glassy Se0.63Si0.37 | r²SCAN+rVV10 (remark: a learned potential made the glass; its conductivities tend to be high) | κ_min (Cahill-Pohl, 300 K): 0.30 W/m·K | glass-limit thermal conductivity from Cahill's formula for T ≫ ΘD: 0.31 W/m·K | longitudinal sound velocity: 2.52 km/s | transverse sound velocity: 1.45 km/s
Tl6Br5F in C2/m | HSE | theoretical E_gap: 2.43 eV
SnGeSe2 in R3m | r²SCAN+rVV10 | net spin moment: 0.00 μB/atom
CrB-type tantalum monoboride | r²SCAN | mass per unit volume: 14.19 g/cm^3 | formation energy with respect to competing phases: -69 meV/atom | energy of cohesion: 7.91 eV atom⁻¹ | density of states at the Fermi level: 0.20 per eV per atom; vs experiment: density = 14.2 g/cm³ (orthorhombic, 298 K)
Al3SbTe3 in P-3m1 | r²SCAN+rVV10 | theoretical direct band gap: 1.50 eV
SrCaLa14 in P4/mmm | r²SCAN | E_f: 0.02 eV atom⁻¹
Sr2EuI6 in C2/m | r²SCAN+rVV10 | average net Bader charge per Sr atom: 1.54 e | average net Bader charge per Eu atom: 1.47 e | average net Bader charge per I atom: -0.76 e
Cu2CdSnSe2S2 in C2, Li dopant on a Cd site (LiCd) | r²SCAN with HSE06 band edges | (0/−1) CTL above the VBM: 0.04 eV | (0/−1) CTL below the CBM: 0.81 eV
La3AsS6 in Cmc21 | r²SCAN+rVV10 | energy offset between the first and second valence bands: 0.19 eV
MnPd5 in P-62m, strained +6.75% in shear between [1-100] and [11-20] | GGA-PBEsol (remark: not the ground state) | mean nearest-neighbour (NN) spacing: 2.649 Å | d_min(Mn–first shell): 2.642 Å | longest Mn bond length in the first coordination shell: 2.836 Å
ErSb on ZnSe(001) | r²SCAN | energy per unit interface area: -0.163 J/m²
Bi3SbSe2Te4 in R3m, uniaxial strain ∥ [1-100]: +0.75% | rVV10 | softest optical mode frequency at q = 0 (negative if unstable): 18.43 cm⁻¹
Ba2Fe3O8 in P-1 | r²SCAN+U | elastic modulus c44: 34.2 GPa | elastic modulus c55: 35.7 GPa | elastic modulus c66: 61.7 GPa | elastic modulus c14: -0.7 GPa | elastic modulus c15: 7.0 GPa | elastic modulus c16: 25.8 GPa
SbAsTeSe2 in Cm | r²SCAN+D3(BJ) | largest normal-mode wavenumber at the simulation cell's Brillouin-zone center: 239.1 cm⁻¹ | energy relative to the composition-weighted average of SbAsTe3 and SbAsSe3 in their C2/m forms: -5.268 meV/atom
La6Mg5Bi in Cmmm | r²SCAN | bare intraband plasma frequency ħω_p: 2.02 eV | lowest principal unscreened plasma frequency: 1.89 eV | lowest plasmon energy: 10.76 eV | −Re(ε)/Im(ε) at a wavelength of 633 nm: 0.33 | total solar absorptance of an opaque surface: 41 % | fraction of daylight transmitted by a 10-nm-thick film: 28 %
Zr2BN in P63/mmc, (10-18) surface | r²SCAN | γ_surf: 2.23 J/m²
Ti3Te5Se in R3 | PBEsol+DMFT | theoretical E_gap: 0.00 eV
MnFe3 in I4/mmm | r²SCAN | G: 69.4 GPa | Young's modulus (Y): 179 GPa | ν: 0.29 | mass per unit volume: 7.33 g/cm^3 | bulk modulus: 144 GPa | universal elastic anisotropy index: 3.4
Ga5P3Se3 in Pm, As dopant on a Se site (AsSe) (2-fold site), substitution level 1/9 | vdW-DF3-opt1 (remark: doubtful: it includes the strain energy of another functional's geometry) | substitutional energy: 1.37 eV
C4H5N2O3P in P21/c | r²SCAN + spin-orbit coupling | valence-band spin-splitting energy: 0.00 meV | spin-splitting coefficient αVB: 0.00 eV Å | CB spin splitting: 0.00 meV | linear spin-splitting coefficient of the conduction band: 0.00 eV Å
SrTm2O4 in Pnma | r²SCAN | hole effective mass along [001]: 1.6 m0 | hole effective mass along b: 3.0 m0 | a-axis hole mass mh,a: 4.1 m0
CsRb2AuO in P4/mmm | r²SCAN+rVV10 | ρλ along the worst axis: 600 ×10⁻¹⁶ Ω m²
CrP4 (chromium tetraphosphide) in C2/c | LDA | E_f: -0.40 eV atom⁻¹
MgHf2Ir2 in P4/mbm | r²SCAN | absorptive part ε2 of the interband dielectric function averaged from 800 to 2500 nm: 27
CuPO3F (copper(II) monofluorophosphate) in P-1 | r²SCAN | effective electron mass at 5° to the a direction: 22 m0 | electron effective mass me* at 7° from the (001) normal: 31 m0
Pb(PF6)2 in P-4m2 | r²SCAN+rVV10 | energy above the convex hull: 30 meV/atom | energy of cohesion: 4.18 eV atom⁻¹ | mass per unit volume: 3.93 g/cm^3 | E_form (SOC): -2.767 eV atom⁻¹
Cu2CdHfSe2Te2 in Fmm2, -0.5% equibiaxial strain in (001) | r²SCAN (remark: doubtful) | static dielectric constant κ: 12.0
MgCd2O3 in P-3m1, holes | r²SCAN + spin-orbit coupling (remark: The undoped crystal's own electrons and holes change the coefficient by 10 μV/K or more up to 10¹⁸ per cm³ at 900 K, and the second set's often at heavier doping and lower temperature too. Those values hang on the gap, and on giving electrons and holes the same relaxation time. r2SCAN usually makes a gap too narrow. HSE06 gives these bands a gap of 2.08 eV) | thermopower S with 1e+18 carriers/cm³ at 900 K: 826 μV K⁻¹ | thermopower S with 1e+19 carriers/cm³ at 900 K: 689 μV K⁻¹ | thermopower S with 1e+20 carriers/cm³ at 900 K: 491 μV K⁻¹ | thermopower S with 1e+21 carriers/cm³ at 900 K: 293 μV K⁻¹
ZrTiCo in P21/m | r²SCAN | cell volume per atom: 17.1 A^3/atom
Th2S2SeH2, Te dopant on a Se site (TeSe) in a sheet, substitution level 1/4 | r²SCAN+D4 | E_vac − E_CBM: 4.30 eV
FeAsP in Pmn21 | r²SCAN | powder SHG coefficient: 41.7 pm/V | maximum second-order NLO coefficient d for co-polarized fundamental and SH waves: 52.4 pm/V | nonlinear optical Miller delta δM: 0.006 pm/V
CaOs2O6 in P-31m, (0001) face | r²SCAN | VBM depth below vacuum: 5.80 eV